DFT results

With r2SCAN meta-GGA, we obtain for rhombohedral Sr₃U₄N₉ (R3, #146) a m_h* (ab plane) of 9.9 m₀ and an effective mass of holes in the c direction of 5.7 m₀.
With r2SCAN meta-GGA, we obtain for tetragonal Bi₂MgO₄ (P4₂/mbc, #135) a m_h* (ab plane) of 1.7 m₀ and an effective mass of holes in the c direction of 4.5 m₀.
With r2SCAN meta-GGA, we obtain for monoclinic Li₂PbZnO₄ (P2/m, #10) a m_h* (∥ b) of 1.1 m₀, a hole mass along an axis tilted 8° from [101] of 1.7 m₀ and a hole mass along an axis tilted 9° from [10−1] of 7.6 m₀.
With r2SCAN+U, we obtain for Na2Mn3Cl8 (R-3m) a m_h* (ab plane) of 2.5 m₀.